DFT results

compound	space group	expt.	method	remark	ΔEf [eV per atom]
Ba1 Cu3 O12 Pd4	Im-3, no. 204	-	r²SCAN	-	-0.83
Ag2 Au3 Zn1	Cmmm, no. 65	-	r²SCAN	-	-0.12
Bi1 Sb3 Te6	R-3m, no. 166	-	r2SCAN+rVV10	-	-0.17
Mo1 Se7 Te1 Ti2 Zr1	Pm, no. 6	-	MACE-MPA-0 (machine-learned potential)	doubtful: it includes the strain energy of another functional's geometry	-0.92
Pa1 Pt3	P63/mmc, no. 194	-	r²SCAN	-	-1.09
RuAsP	P2/m	-	r²SCAN	-	-0.53
Ca4In2O	I41/amd	-	HSE06	doubtful: it includes the strain energy of another functional's geometry	-1.14
Mo2 Nb1 S8 Sn1	Amm2, no. 38	-	HSE06+D3(BJ)	doubtful: it includes the strain energy of another functional's geometry	-0.67
γ'-MoC	-	MoC (phase not stated): formation enthalpy -28.5 kJ/mol (298.15 K)	r²SCAN	-	0.07
Bi4 F2 O5	P21, no. 4	-	r²SCAN	-	-1.62
Al4 As1 Ga2 P5	P3m1, no. 156	-	r²SCAN	-	-0.65
Ir2 O6 Sr1	P-31m, no. 162	-	r²SCAN	-	-1.40